DFT results

GeMoO2 (R-3m, rhombohedral), -1% [11-20] uniaxial strain by PBEsol+DMFT => coefficient of the T-linear term in the electronic heat capacity 3.256 mJ/(mol K²)
Co2Ni3Cu (P-3m1), (0001) surface, 12.1 Å film by PBEsol+DMFT => coefficient of the T-linear term in the electronic heat capacity 141.18 mJ/(mol K²)
Ti2NbPt (Fm-3m) by PBEsol+DMFT => coefficient of the T-linear term in the electronic heat capacity 12.168 mJ/(mol K²)
BaPd2Si (P63/mmc), on the lattice of BaCu2Si by PBEsol+DMFT => coefficient of the T-linear term in the electronic heat capacity 5.716 mJ/(mol K²)